Simulation summary

Al2TeSe, ultrathin sheet by HSEsol (remark: doubtful) → ionization potential 5.9 eV
(100)-oriented CuBiOTe surface (space group P4/nmm, no. 129), t_film = 8.0 Å by DFT (r2SCAN) → surface ionization energy 3.9 eV
(110)-oriented Rb2ClBr surface (space group P4/mmm, no. 123), t_film = 5.8 Å by PBE0@PBE → surface ionization energy 6.8 eV
(100)-oriented MgHg3ZnTe5 surface (space group Imm2, no. 44), t_film = 9.1 Å by DFT (r2SCAN) → surface ionization energy 5.3 eV
InSb, (110) thin film, thickness of about 9 Å, with substitution of the outermost Sb by Bi by DFT (PBEsol) → ionization potential 4.2 eV
1T-SnS2, ultrathin sheet, thickness of 4 layers by hybrid DFT (HSE06) → surface ionization energy 7.2 eV [experiment: SnS2 (P-3m1): surface ionisation energy 6.44 eV (single crystal, 300 K, slight surface contamination, possible band bending, XPS)]